FeCo5 (P-62m) / PBEsol+DMFT / maximum dynamically screened moment of a d shell in the paramagnetic state 1.447 μ_B / largest instantaneous d-shell moment m_inst 2.239 μ_B / ratio of the quasiparticle effective mass to the band mass 2.155
NbRhAuZn (I-4m2) / PBEsol+DMFT / maximum dynamically screened moment of a d shell in the paramagnetic state 0.377 μ_B / largest instantaneous d-shell moment m_inst 1.779 μ_B / ratio of the quasiparticle effective mass to the band mass 1.277
Hf2TaNbGe2(001) surface (Immm), 7.3 Å film / PBEsol+DMFT / maximum dynamically screened moment of a d shell in the paramagnetic state 0.037 μ_B / largest instantaneous d-shell moment m_inst 1.672 μ_B / ratio of the quasiparticle effective mass to the band mass 1.013
VSTe (R-3m) / PBEsol+DMFT / maximum dynamically screened moment of a d shell in the paramagnetic state 0.887 μ_B / largest instantaneous d-shell moment m_inst 2.036 μ_B / ratio of the quasiparticle effective mass to the band mass 1.887
CoPd5 (R32), at 3 GPa / PBEsol+DMFT / maximum dynamically screened moment of a d shell in the paramagnetic state 1.911 μ_B / largest instantaneous d-shell moment m_inst 2.039 μ_B
Ti2VC3 (I4/mmm) / PBEsol+DMFT / maximum dynamically screened moment of a d shell in the paramagnetic state 0.158 μ_B / largest instantaneous d-shell moment m_inst 1.721 μ_B
Ti2Co3Ag2 (R3m) / PBEsol+DMFT / maximum dynamically screened moment of a d shell in the paramagnetic state 1.775 μ_B / largest instantaneous d-shell moment m_inst 1.924 μ_B
CrIr2Sn (Fm-3m) / PBEsol+DMFT / maximum dynamically screened moment of a d shell in the paramagnetic state 3.759 μ_B / largest instantaneous d-shell moment m_inst 3.931 μ_B
TiPd7 (P-6m2) / PBEsol+DMFT / maximum dynamically screened moment of a d shell in the paramagnetic state 0.085 μ_B / largest instantaneous d-shell moment m_inst 1.574 μ_B / ratio of the quasiparticle effective mass to the band mass 1.111
Pt7Pd (Fm-3m), +1.5% biaxial strain in the (001) plane / PBEsol+DMFT / maximum dynamically screened moment of a d shell in the paramagnetic state 0.104 μ_B / largest instantaneous d-shell moment m_inst 0.762 μ_B / ratio of the quasiparticle effective mass to the band mass 1.021
Tl2MnSiSe4 (I-42m) / PBEsol+DMFT (remark: not the ground state) / maximum dynamically screened moment of a d shell in the paramagnetic state 4.809 μ_B / largest instantaneous d-shell moment m_inst 4.829 μ_B
CoPt5 (P4/mmm), on the lattice of CoAu5 / PBEsol+DMFT / maximum dynamically screened moment of a d shell in the paramagnetic state 1.777 μ_B / largest instantaneous d-shell moment m_inst 1.951 μ_B
MgNbPt2 (Cmmm) / PBEsol+DMFT / maximum dynamically screened moment of a d shell in the paramagnetic state 0.142 μ_B / largest instantaneous d-shell moment m_inst 1.733 μ_B / ratio of the quasiparticle effective mass to the band mass 1.077
Pb2HfNbO6 (P4/mmm), P4/mmm order with 67% unlike pairs / PBEsol+DMFT / maximum dynamically screened moment of a d shell in the paramagnetic state 0.459 μ_B / largest instantaneous d-shell moment m_inst 1.485 μ_B / ratio of the quasiparticle effective mass to the band mass 1.431
TaGa2Co (F222) / PBEsol+DMFT / maximum dynamically screened moment of a d shell in the paramagnetic state 0.307 μ_B / largest instantaneous d-shell moment m_inst 1.510 μ_B / ratio of the quasiparticle effective mass to the band mass 1.349
Ir3Pd (Pmmn), on the lattice of Co3Pd / PBEsol+DMFT / maximum dynamically screened moment of a d shell in the paramagnetic state 0.044 μ_B / largest instantaneous d-shell moment m_inst 0.840 μ_B / ratio of the quasiparticle effective mass to the band mass 1.015